Computed values

crystal; space group; case; theory; remark; result
ScMgNi₂ intermetallic; P4/mmm, tetragonal; -; r2SCAN meta-GGA; -; "plasma frequency 5.76 eV; root-mean-square Fermi velocity 5.79 ×10⁵ m/s; resistivity–mean free path product (ρλ) 8.94 ×10⁻¹⁶ Ω m²; minimum plasma energy ħω_p 5.58 eV; maximum plasma frequency 6.09 eV; best-axis ρλ 7.47 ×10⁻¹⁶ Ω m²"
calcium tantalum oxide CaTa₄O₁₁; P6₃22, hexagonal; (112̄0) surface plane, terminated by 2 O, with half a plane of O, 2 Ta, 2 O, Ta and 2 O beneath; r2SCAN meta-GGA; -; "energy of occupied surface states above the valence band maximum 0.82 eV; directionally averaged tensile surface stress 4.4 N/m"
indium molybdenum oxide In₂MoO₆; P4₂/mnm, tetragonal; -; r2SCAN meta-GGA; without LO-TO splitting; highest phonon wavenumber at q = 0 (without LO–TO splitting) 811 cm^-1
Ru₂YCP; Cmcm, orthorhombic; (100) surface plane, 5.6 Å film; DFT (PBEsol); -; electron work function 4.12 eV